{"compound": "cubic TiW₇", "space_group": "#229", "method": "DFT (PBEsol)", "ΔE_f [eV/atom]": -0.07}